DFT results

According to DFT-r2SCAN, Sr2CaAl in P4mm has a conventional cell volume (4 atoms) of 160.0 Å³. At the rSCAN level, MgZrPd2 in Fm-3m shows a conventional cell volume of 276.5 Å³, a number of atoms in the cell of 16 and a volume per atom of 17.28 Å³. At the HISS+SOC level, AgHgInS3 in Cm shows a conventional cell volume (12 atoms) of 296.7 Å³. According to optPBE-vdW, V3S2Se3Te in Cm has a conventional cell volume of 380.7 Å³ and a number of formula units Z of 2. At the DFT-r2SCAN level, KTlCu2O2 in Imm2 shows a conventional cell volume of 452.4 Å³, a number of formula units Z of 4 and a volume per atom of 18.85 Å³. According to r2SCAN+rVV10, SiPF7 in P1 has a conventional cell volume of 132.1 Å³ and a number of atoms in the cell of 9. According to DFT-PBEsol, NaCl-type tungsten mononitride has a conventional cell volume (Z = 4) of 80.44 Å³. At the DFT-r2SCAN level, Ba2OSe in P4/nmm shows a conventional cell volume (Z = 2) of 237.0 Å³. According to DFT-r2SCAN, Cu2In2HfSnO8 in Imm2 has a conventional cell volume (Z = 2) of 359.6 Å³. According to PET-OMat-S (machine-learned potential), VTaC2 in P4/mmm has a conventional cell volume (4 atoms) of 41.18 Å³. At the r2SCAN+U level, Rb2CoO3 in C2/m shows a conventional cell volume (Z = 4) of 459.4 Å³ and a volume per atom of 19.14 Å³. At the DFT-r2SCAN level, Pt7SnSb2 in I4/mmm shows a conventional cell volume of 362.4 Å³ and a number of atoms in the cell of 20. According to r2SCAN+D3(BJ), Au2AgSn2 in P-3m1 has a conventional cell volume of 110.2 Å³ and a number of formula units Z of 1. At the DFT-r2SCAN level, Cu6Cd3SnGe2S12 in I-42m shows a conventional cell volume (48 atoms) of 971.5 Å³ and a volume per atom of 20.24 Å³. At the DFT-r2SCAN level, D022 TaPd3 shows a conventional cell volume of 121.4 Å³ and a number of atoms in the cell of 8. According to DFT-HSE06, cubic rubidium hexafluorogermanate in Fm-3m has a conventional cell volume (Z = 4) of 653.0 Å³ and a volume per atom of 18.14 Å³.